Computed values

crystal  space group  case  theory  result
orthorhombic Sn4Ni4Sc3  Immm  -  r2SCAN  states at Fermi level with spin-orbit coupling 0.57 per eV per atom
orthorhombic NbTiP  Pnma  -  r2SCAN  superconducting temperature at other mu star (0.10) 0.00 K; superconducting temperature at other mu star (0.16) 0.00 K
Ga4As3P  P-43m  As vacancy, in the growth that favours it most  r²SCAN with HSE06 band edges  formation energy with Fermi level at valence band top (charge -3) 6.78 eV
Nb3Te0.25Sn0.75  Pm-3n  disordered solid solution  r2SCAN  formation energy -0.25 eV per atom
tetragonal Nb5Ge3  -  at T = 300 K  r2SCAN  cubic forces at classical thermal displacements percent of harmonic 13; four phonon percent of heat carrying phonons scattering 7; tunnelling percent of conductivity 3
cubic SiAs4Se8  F-43m  Se self-interstitial (Se_{i})  r²SCAN+rVV10 with HSE06 band edges  transition level above valence band (+2/0) 0.42 eV; transition level below conduction band (+2/0) 0.61 eV
orthorhombic ScGdO3  Pnma  -3% uniaxial deformation along [001], cell otherwise fixed  r2SCAN  net magnetic moment 1.40 μB per atom
trigonal NpTlCsBr6  P-31c  -  r²SCAN+U  net magnetic moment 0.33 μB per atom
Sr2Mn2OSe2F2  I4/mmm  -  HSE06  calculated band gap 2.74 eV
AuBiO2  C2/m  -  HSE06  calculated band gap 1.75 eV
Mg4Se3S  Pmn21  Se on S's site, in the growth that favours it most  r²SCAN+rVV10 with HSE06 band edges  formation energy with Fermi level at valence band top (charge 0) -0.07 eV
Fe3ZnC  Pm-3m  Au substituting for Zn, 1 in 8  r2SCAN  lattice constant a 3.827 Å; mean distance from the doped site to its 12 nearest neighbours 2.748 Å; change in volume per atom 0.731 %